Simulation summary

- Cs3RbPb2Sn2 (space group Ibca, orthorhombic): r2SCAN+rVV10 total spin moment per formula unit 0.00 μB
- Na2MnSnS4 (space group I-4, tetragonal): DD-PBE0 total spin moment per formula unit 0.00 μB